Calculated properties

According to r²SCAN + spin-orbit coupling, rhombohedral TlLuTe2 (R-3m) (remark: The undoped crystal's own electrons and holes change the coefficient by 10 μV/K or more up to 10¹⁸ per cm³ at 900 K, and the second set's often at heavier doping and lower temperature too. Those values hang on the gap, and on giving electrons and holes the same relaxation time. r2SCAN usually makes a gap too narrow. HSE06 gives these bands a gap of 0.79 eV) has a undoped Seebeck coefficient with scattering by density of states (600 K) of 501 μV/K and a undoped Seebeck coefficient with scattering by density of states (900 K) of 330 μV/K. According to r²SCAN + spin-orbit coupling, orthorhombic BaCu2SiTe4 (I222) (remark: The undoped crystal's own electrons and holes change the coefficient by 10 μV/K or more up to 10¹⁹ per cm³ at 300 K, up to 10¹⁹ at 600 K and up to 10²⁰ at 900 K, and the second set's often at heavier doping and lower temperature too. Those values, of which some even have their sign reversed, hang on the gap, and on giving electrons and holes the same relaxation time. r2SCAN usually makes a gap too narrow. HSE06 gives these bands a gap of 0.59 eV) has a undoped Seebeck coefficient with scattering by density of states (300 K) of -118 μV/K, a undoped Seebeck coefficient with scattering by density of states (600 K) of -91 μV/K and a undoped Seebeck coefficient with scattering by density of states (900 K) of -85 μV/K. At the HSE06 + spin-orbit coupling level, monoclinic Cu2In2SeS3 (C2) shows a undoped Seebeck coefficient with scattering by density of states (600 K) of -889 μV/K and a undoped Seebeck coefficient with scattering by density of states (900 K) of -579 μV/K.